Simulation summary

Formula	Space group	System	Method	Average DOS within approximately ±0.4 eV of the Fermi level [states/eV per atom]	DOS spin polarization near E_F [%]	net μ_spin per cell [μB]	Largest atomic spin magnetic moment [μB]
Fe6Co5Pd	P-3m1	Mn substituting for Co (site 3 of 3), 1 in 15	PBEsol	0.900	-53.70	77.04	2.813